Q: What does r²SCAN give for Zn2GaPN4 [I-4] (remark: signs depend on the cell's orientation)?
A: The SHG coefficient d14 is 4.83 pm/V and the SHG coefficient d31 is -0.78 pm/V.

Task: estimate the r²SCAN result for ordered Ga0.2Al0.8P [Cmc21].
Answer: ρ_calc 2.69 g/cm^3, energy relative to the most stable decomposition products 8 meV atom⁻¹ and E_coh 4.11 eV atom⁻¹

Q: What does r²SCAN give for MgP4 [P21/c]?
A: The average self-force constant of Mg is 80 N/m and the average self-force constant of P is 200 N/m.

Q: What does r²SCAN+rVV10 give for Cs2GeSe4 [C2/m]?
A: The pressure derivative of the band gap is -59.1 meV/GPa, the calculated V(dE_g/dV) is 0.96 eV, the calculated aV (lowest direct gap) is 2.03 eV and the inverse volume compressibility is 16.3 GPa.

Task: estimate the r²SCAN result for Sc4Si [Pbcm].
Answer: magnetization M 0.41 μB/atom

Q: What does r²SCAN+rVV10 give for ZrHSeI [R3m]?
A: The minimum zirconium–hydrogen bond distance d_min is 2.13 Å, the minimum zirconium–selenium bond distance d_min is 2.71 Å and the minimum hydrogen–iodine bond distance d_min is 2.92 Å.

Q: What does r²SCAN+rVV10 give for ordered MgTe0.8S0.2 [I-4m2]?
A: The pressure derivative of the band gap is 67.5 meV/GPa, the calculated V(dE_g/dV) is -2.82 eV, the calculated aV (lowest direct gap) is -2.82 eV and the inverse volume compressibility is 41.7 GPa.

Q: What does r²SCAN give for WCr [Imma]?
A: The absorption cross section per unit volume of a small sphere in water from 400 to 700 nm is 8.6 μm²/μm³ and the absorption cross section per unit volume of a small sphere in water from 700 to 1350 nm is 3.0 μm²/μm³.